Formula & Space group & Theory & Result \\
\hline
La2NiPtP2 & P-6m2 & r²SCAN & plasma energy 2.85 eV; square root of the mean-square Fermi velocity 4.47 ×10⁵ m/s; ρλ 28.1 ×10⁻¹⁶ Ω m²; ω$_{p}$,min 1.75 eV; ħω_p (max) 3.26 eV; resistivity–mean free path product along the best axis 22.2 ×10⁻¹⁶ Ω m² \\
TiV3C & Pnma & r²SCAN & plasma energy 2.79 eV; square root of the mean-square Fermi velocity 2.31 ×10⁵ m/s; ρλ 15.9 ×10⁻¹⁶ Ω m²; ω$_{p}$,min 1.51 eV; ħω_p (max) 3.75 eV; resistivity–mean free path product along the best axis 9.38 ×10⁻¹⁶ Ω m² \\
tetragonal Y$_{2}$PdPt$_{4}$Si$_{3}$ & #115 & r²SCAN & plasma energy 4.35 eV; square root of the mean-square Fermi velocity 5.09 ×10⁵ m/s; ρλ 13.8 ×10⁻¹⁶ Ω m²; ω$_{p}$,min 2.63 eV; ħω_p (max) 5.00 eV; resistivity–mean free path product along the best axis 10.3 ×10⁻¹⁶ Ω m² \\
La5Pd2In & I4/mcm & r²SCAN & plasma energy 1.97 eV; square root of the mean-square Fermi velocity 2.37 ×10⁵ m/s; ρλ 32.1 ×10⁻¹⁶ Ω m²; ω$_{p}$,min 1.87 eV; ħω_p (max) 2.02 eV; resistivity–mean free path product along the best axis 31.1 ×10⁻¹⁶ Ω m² \\
tetragonal Ba$_{2}$Cu$_{4}$Sb$_{3}$As & #115 & r²SCAN & plasma energy 4.29 eV; square root of the mean-square Fermi velocity 6.96 ×10⁵ m/s; ρλ 19.9 ×10⁻¹⁶ Ω m²; ω$_{p}$,min 2.25 eV; ħω_p (max) 5.01 eV; resistivity–mean free path product along the best axis 14.9 ×10⁻¹⁶ Ω m² \\
trigonal Hf$_{2}$N & #164 & r²SCAN & plasma energy 4.23 eV; square root of the mean-square Fermi velocity 3.90 ×10⁵ m/s; ρλ 11.8 ×10⁻¹⁶ Ω m²; ω$_{p}$,min 4.09 eV; ħω_p (max) 4.51 eV; resistivity–mean free path product along the best axis 10.9 ×10⁻¹⁶ Ω m² \\
orthorhombic Sr$_{2}$Al$_{3}$Ge$_{4}$ & #64 & r²SCAN & plasma energy 3.56 eV; square root of the mean-square Fermi velocity 5.67 ×10⁵ m/s; ρλ 24.1 ×10⁻¹⁶ Ω m²; ω$_{p}$,min 2.13 eV; ħω_p (max) 4.48 eV; resistivity–mean free path product along the best axis 16.9 ×10⁻¹⁶ Ω m² \\
trigonal Sr$_{3}$Cu$_{2}$TaO$_{9}$ & #164 & r²SCAN & plasma energy 1.92 eV; square root of the mean-square Fermi velocity 2.22 ×10⁵ m/s; ρλ 32.3 ×10⁻¹⁶ Ω m²; ω$_{p}$,min 1.79 eV; ħω_p (max) 1.98 eV; resistivity–mean free path product along the best axis 30.7 ×10⁻¹⁶ Ω m² \\
VMn3Ga2C2 & P3m1 & r²SCAN & plasma energy 2.06 eV; square root of the mean-square Fermi velocity 2.80 ×10⁵ m/s; ρλ 37.2 ×10⁻¹⁶ Ω m²; ω$_{p}$,min 0.91 eV; ħω_p (max) 2.44 eV; resistivity–mean free path product along the best axis 26.9 ×10⁻¹⁶ Ω m² \\
orthorhombic Y$_{3}$Si$_{5}$ & #43 & r²SCAN & plasma energy 2.56 eV; square root of the mean-square Fermi velocity 3.54 ×10⁵ m/s; ρλ 28.5 ×10⁻¹⁶ Ω m²; ω$_{p}$,min 2.13 eV; ħω_p (max) 3.12 eV; resistivity–mean free path product along the best axis 20.9 ×10⁻¹⁶ Ω m² \\
cubic ScMg$_{3}$Pd$_{2}$ & #227 & r²SCAN & plasma energy 3.51 eV; square root of the mean-square Fermi velocity 3.71 ×10⁵ m/s; ρλ 17.4 ×10⁻¹⁶ Ω m² \\
tetragonal ScAg$_{4}$Zn$_{5}$ & #123 & r²SCAN & plasma energy 6.35 eV; square root of the mean-square Fermi velocity 7.92 ×10⁵ m/s; ρλ 10.7 ×10⁻¹⁶ Ω m²; ω$_{p}$,min 5.72 eV; ħω_p (max) 6.64 eV; resistivity–mean free path product along the best axis 9.66 ×10⁻¹⁶ Ω m² \\
Hf6WBi2 & P-62m & r²SCAN & plasma energy 2.24 eV; square root of the mean-square Fermi velocity 2.77 ×10⁵ m/s; ρλ 29.6 ×10⁻¹⁶ Ω m²; ω$_{p}$,min 1.80 eV; ħω_p (max) 2.93 eV; resistivity–mean free path product along the best axis 18.1 ×10⁻¹⁶ Ω m² \\
monoclinic La$_{4}$IrTeSe$_{2}$ & #10 & r²SCAN+rVV10 & plasma energy 2.31 eV; square root of the mean-square Fermi velocity 3.19 ×10⁵ m/s; ρλ 31.7 ×10⁻¹⁶ Ω m²; ω$_{p}$,min 1.72 eV; ħω_p (max) 2.85 eV; resistivity–mean free path product along the best axis 21.9 ×10⁻¹⁶ Ω m² \\
orthorhombic AgBiGeTe$_{3}$ & #44 & r²SCAN+rVV10 & plasma energy 0.75 eV; square root of the mean-square Fermi velocity 4.42 ×10⁵ m/s; ρλ 438 ×10⁻¹⁶ Ω m²; ω$_{p}$,min 0.36 eV; ħω_p (max) 1.16 eV; resistivity–mean free path product along the best axis 202 ×10⁻¹⁶ Ω m² \\
monoclinic La$_{6}$Si$_{2}$AsTe$_{3}$ & #12 & r²SCAN+rVV10 & plasma energy 2.59 eV; square root of the mean-square Fermi velocity 5.84 ×10⁵ m/s; ρλ 43.3 ×10⁻¹⁶ Ω m²; ω$_{p}$,min 2.38 eV; ħω_p (max) 2.75 eV; resistivity–mean free path product along the best axis 38.3 ×10⁻¹⁶ Ω m² \\